r2SCAN+rVV10 predicts that thallium monoiodide (TlI) (space group I4_1md) has a unit cell volume of 331.7 Å³, a number of formula units Z of 4 and a volume per atom of 41.46 Å³.
LDA predicts that CaCu2SiSe4 (space group I-42m) has a unit cell volume (16 atoms) of 351.0 Å³.
optPBE-vdW gives SrCu2Te2 (space group I4/mmm) a unit cell volume (Z = 2) of 251.4 Å³.
PBE predicts that RbGeF3 (space group R3m) has a unit cell volume (hexagonal axes) of 316.2 Å³ and a number of formula units Z of 3.
r2SCAN gives NiAuBi2 (space group P-3m1) a unit cell volume of 89.84 Å³ and a number of formula units Z of 1.
WC predicts that In2Te3 (space group I41md) has a unit cell volume (Z = 4) of 811.0 Å³.
GFN1-xTB (tight binding) predicts that Pb4Bi4Se5Te5 (space group Pm) has a unit cell volume of 506.3 Å³ and a number of atoms in the cell of 18.
PBEsol predicts that tungsten diphosphide (WP2) (space group C2/m) has a unit cell volume (Z = 4) of 173.3 Å³.
r2SCAN predicts that PbCl2-type barium chlorobromide has a unit cell volume (12 atoms) of 379.2 Å³.
HSE06+D3(BJ) gives CaOCl (space group C2/m) a unit cell volume (12 atoms) of 225.1 Å³.
PBEsol predicts that SrAg2Zn (space group R-3m) has a unit cell volume (hexagonal axes, Z = 3) of 281.4 Å³.
MACE-MPA-0+D3(BJ) (machine-learned potential) predicts that CdZn3O4 (space group Amm2) has a unit cell volume of 221.1 Å³, a number of formula units Z of 2 and a volume per atom of 13.82 Å³.
PBE+D3(BJ) gives NbSSe (space group P6_3mc) a unit cell volume (6 atoms) of 120.7 Å³ and a volume per atom of 20.11 Å³.
r2SCAN gives Rb2TlCO3F (space group P2_1/m) a unit cell volume (Z = 2) of 300.3 Å³.
MACE-MPA-0 (machine-learned potential) gives barium magnesium tantalum oxide (Ba3MgTa2O9) (space group P-3m1) a unit cell volume of 212.1 Å³ and a number of formula units Z of 1.
r2SCAN gives RbPd2P2 (space group Cmmm) a unit cell volume (Z = 2) of 228.2 Å³.
HSE06 predicts that Zr5Pt3 (space group P-4m2) has a unit cell volume (8 atoms) of 151.5 Å³.
r2SCAN predicts that NbZr3C4 (space group Pmmm) has a unit cell volume (8 atoms) of 100.4 Å³.
r2SCAN predicts that CaPtAl (space group Pnma) has a unit cell volume of 238.7 Å³ and a number of formula units Z of 4.
MS-PBEl predicts that Mn6C (space group P-31m) has a unit cell volume of 68.57 Å³, a number of formula units Z of 1 and a volume per atom of 9.796 Å³.
MACE-MPA-0 (machine-learned potential) predicts that NiFe (space group Pm-3m) has a unit cell volume (Z = 1) of 23.50 Å³.
PBEsol gives SnSi2CGe2 (space group I-4m2) a unit cell volume (Z = 2) of 226.2 Å³.
r2SCAN+rVV10 gives Cu2CdSnPo4 (space group I-42m) a unit cell volume of 524.3 Å³ and a number of formula units Z of 2.
GFN1-xTB (tight binding) gives alpha-elemental tin a unit cell volume (8 atoms) of 275.3 Å³.
PET-OMat-S (machine-learned potential) gives hafnium(IV) oxide (HfO2) (space group Pbca) a unit cell volume of 316.7 Å³ and a number of formula units Z of 8.
SevenNet-0 (machine-learned potential) gives β-NiZn (space group Pm-3m) a unit cell volume (Z = 1) of 24.04 Å³ and a volume per atom of 12.02 Å³.
PET-OMat-S (machine-learned potential) predicts that In4NPAs2 (space group R3m) has a unit cell volume (hexagonal axes) of 605.7 Å³, a number of formula units Z of 3 and a volume per atom of 25.24 Å³.
PET-OMat-S (machine-learned potential) gives CrB (space group Cmcm) a unit cell volume (Z = 4) of 66.65 Å³ and a volume per atom of 8.332 Å³.
r2SCAN gives Mg4TeSe3 (space group Pmn21) a unit cell volume (16 atoms) of 448.3 Å³.
r2SCAN gives Lu3HgN (space group Pm-3m) a unit cell volume (Z = 1) of 99.75 Å³.
r2SCAN gives L21 NbNi2Sn a unit cell volume of 232.5 Å³ and a number of formula units Z of 4.
r2SCAN predicts that BeSc2S4 (space group Pnma) has a unit cell volume (Z = 4) of 547.1 Å³ and a volume per atom of 19.54 Å³.